Cu₂MgSiSe₂S₂ (space group C2) | HSE06+D3 | calculated bandgap energy 2.7 eV
Hf₃Pt₅ (space group P4/mmm) | r2SCAN | reflection dip wavelength λ_dip 660 nm | reflectance at the local minimum of the reflection spectrum 34 %
MgZr2O5 (space group Cmcm), temperature: 600 | HSE06 | lattice thermal conductivity (LTC) along the highest-LTC direction, HSE06-BTE, 600 K 5.05 W m⁻¹ K⁻¹ | average isotopically pure lattice thermal conductivity at 600 K (BTE, HSE06) 4.66 W m⁻¹ K⁻¹ | four-phonon scattering fraction for heat-carrying phonons at 600 K (BTE, HSE06) 13.6 % | HSE06 BTE mean free path Λ_50 at 50% thermal conductivity accumulation at 600 K 29.4 nm | a-axis lattice thermal conductivity at 600 K (BTE, HSE06) 5.05 W m⁻¹ K⁻¹ | lattice thermal conductivity κ_b at 600 K from HSE06 BTE calculations 4.04 W m⁻¹ K⁻¹
MnCuFe₂Pt₂Ni₆ (space group I4mm) | PBEsol | E_f 0.0 eV per atom
Ruddlesden-Popper Ba₂SnO₄ (space group I4/mmm), (1 1 0) surface plane, outermost layer half a plane of O, subsurface Ba₂SnO₂, from the bulk band edges | HSE06 | surface ionization potential (IP) 6.6 eV
BaCuGaF₆ (space group C2) | r2SCAN | electron effective mass 0.66 m_e
Cs₂YPuSe₄ (space group P2/m) | r2SCAN+rVV10 shifted to the HSE06 gap | calculated excess of the optical onset over the energy gap 0.24 eV | threshold energy for direct absorption of 10 per micrometer 3.41 eV | coefficient of direct absorption for 589 nm light 1.1 per μm | theoretical maximum power conversion efficiency of a 0.5 μm thick solar cell from direct absorption 17.4 %
Ti₆Ga₂O (space group Fm-3m) | r2SCAN | energy above the ground-state hull 27 meV atom⁻¹ | cohesion energy 5.02 eV per atom | density 5.55 g cm⁻³
YLu₂Sc₃Pd₆ (space group Immm), under uniaxial strain of -0.5% in the [001] direction | HISS | calculated bandgap energy 0.0 eV
CaIn2Sb (space group P4/mmm) | r2SCAN+rVV10 | plasma energy 6.29 eV | root-mean-square Fermi velocity 10.4 ×10⁵ m/s | ρ_0 × λ 13.7 ×10⁻¹⁶ Ω m² | lowest Drude plasma frequency 6.07 eV | largest intraband plasma frequency 6.71 eV | product of bulk resistivity and mean free path (ρ_0λ) along the optimal axis 11.9 ×10⁻¹⁶ Ω m²
Sr₃Ga₂As₄ (space group C2/c), neutral point defect Gaᵢ, 36 atoms per supercell | r2SCAN | largest atomic shift in the host crystal 0.199 Å
LaYSb₂ (space group R-3m) | r2SCAN+rVV10 | electronic density of states N(E_F) with SO coupling 0.11 per eV per atom
CaMgIrSn (space group Cmc21) | r2SCAN (remark: metallic, and in good metals electrons carry most of the heat) | Pugh's ductility index (B/G) 1.95 | longitudinal elastic wave velocity (v_l) 4.03 km s⁻¹ | shear-wave speed c_s 2.23 km s⁻¹ | Debye-averaged speed of sound 2.48 km s⁻¹ | Debye temperature T_D 264 K | minimum lattice thermal conductivity 0.60 W m⁻¹ K⁻¹
CeLu₃Ru₃ (space group R3m) | r2SCAN | real part of the relative permittivity at 633 nm 6.2 | imaginary dielectric function ε_2(633 nm) 25
Mg9Si5 (space group P63/m), Zr substituting for Mg (11-fold site), 1 in 18 | r2SCAN | average DOS within approximately ±0.4 eV of the Fermi level 0.237 states/eV per atom
monoclinic CuF₂ | r2SCANh (remark: in its own antiferromagnetic order) | net spin moment 0.0 Bohr magnetons per atom
SI₂O₆ (space group C2/c), point defect Cuᵢ | r2SCAN+rVV10 with HSE06 band edges (remark: further charges may be stable) | ZPL position for hole capture by a center of charge +1 1.57 eV | reorganization energy for hole capture by the q = +1 defect 0.67 eV | mean phonon energy ħω for hole capture at q = +1 46 meV | HR factor S, lower limit (h⁺ capture, charge state +1) 14.6 | classical barrier ΔE_b for non-radiative hole capture in the +1 charge state 0.31 eV | PL peak position for radiative hole capture by the +1 charge state 0.90 eV
Pd₂P (space group Fm-3m) | SG4 | lowest zone-centre optic mode frequency (negative when imaginary) 169.6 cm⁻¹
Cs2Hf2O5 (space group C2/m) | HSE06 | calculated bandgap energy 5.4 eV
Ba₃TiSnS₇ (space group P6₃) | r2SCAN+rVV10 | density 3.93 g cm⁻³ | E_hull (compound itself excluded from the hull) 22 meV atom⁻¹ | cohesion energy 4.85 eV per atom
CGa4I6O (space group R3m), at 1 GPa | r2SCAN+D3(BJ) | volume per atom 33 Å^3/atom
CoCrO₄ (space group Cmcm), (1 1 2) surface plane, outermost layer O, subsurface O, O and CrO | r2SCAN+U | γ_surf 0.6 J m⁻²
Nb11W5 (space group Pm-3m) | r2SCAN | real part of the relative permittivity at 633 nm -2.7 | imaginary dielectric function ε_2(633 nm) 21
Ni₂IrSi (space group Fmmm) | r2SCAN | normalized volume derivative of the magnetic moment, (V/M)(dM/dV) 4.11 | hydrostatic bulk modulus 255 GPa
Sc₂Pt₂Sn (space group P4/mbm) | r2SCAN | average volume of scandium atoms by Bader partitioning 10.4 Å³ | average volume of platinum atoms by Bader partitioning 24.9 Å³ | average volume of tin atoms by Bader partitioning 24.6 Å³
Bi₂O(PO₄) (space group C2/c) | r2SCAN | energy above the ground-state hull 74 meV atom⁻¹ | cohesion energy 4.54 eV per atom | density 6.56 g cm⁻³ | DFT+SOC formation energy -1.672 eV per atom
ordered Cd₀.₇₅Hg₀.₂₅Se₀.₂₅Te₀.₇₅ (space group Cm), (0 1 0) surface plane, 11.3 Å thick film | r2SCAN | surface ionization potential (IP) 5.5 eV
monoclinic ZrO₂, hafnium–vacancy pair moving on the zirconium sublattice, net charge -4 | HSE06 (remark: this method missed its lab check) | E_m along [0 0 1] 2.98 eV
ordered Ge₀.₂₅Si₀.₇₅C (space group P-4m2), carriers: electrons | a model fitted to full electron-phonon transport (PBEsol, on bands fitted to HSE06's, with spin-orbit coupling) | highest direction-averaged electron power factor (PF), modelled by a fit to full matrix elements 76 μW/(cm K²)
Sc3RuPt2Ga3 (space group P-62m) | r2SCAN | ρ_a(300 K) 50 μΩ cm | resistivity ρ_c at T = 300 K 78 μΩ cm
LaCuAg (space group C2/m) | r2SCAN | elastic stiffness C44 27.6 GPa | elastic stiffness C55 18.0 GPa | elastic stiffness C66 24.8 GPa | elastic stiffness C15 4.3 GPa | elastic stiffness C25 6.6 GPa | elastic stiffness C35 -2.1 GPa
Pt₂CuAu₆ (space group C2/m) | r2SCAN | ε_2^inter(0.5 eV) 42 | ε_2^inter(0.75 eV) 27 | ε_2^inter(1 eV) 22 | ε_2^inter(1.25 eV) 22 | ε_2^inter(1.5 eV) 21 | ε_2^inter(2 eV) 16